| formula | symmetry | system | functional | volume per atom [Å^3/atom] |
|---|---|---|---|---|
| AgCdGaTe3 | I-42d, no. 122 | - | r2SCAN meta-GGA | 32.1 |
| Ruddlesden-Popper Ba4Zr3S10 | I4/mmm, no. 139 | uniaxial [110] strain of +3% | r2SCAN meta-GGA | 26.9 |
| Hf2TiSi2 | P4/mbm | - | r2SCAN meta-GGA | 17.2 |
| Rb2Li2SSe | P4mm | - | WC | 24.6 |